Crystal & Symmetry & System & Functional & Remark & Result \\
\hline
rhombohedral VSc$_{3}$O$_{6}$ & R$\bar{3}$, #148 & - & Meep, on r2SCAN+U with the gap of HSE06 & - & wire-grid extinction ratio at 193 nm 5.2 dB; wire-grid transmittance at 193 nm 66 % \\
triclinic GaFe$_{4}$Mn & P$\bar{1}$, #2 & gap: HSE06, wavelength: 193, period: 100, width: 30, height: 150 & an index that was given by hand & with an index that was given by hand & wire-grid extinction ratio at 193 nm 15.5 dB; wire-grid transmittance at 193 nm 27 %; film's refractive index n at 193 nm 1.31; film's extinction coefficient k at 193 nm 1.93 \\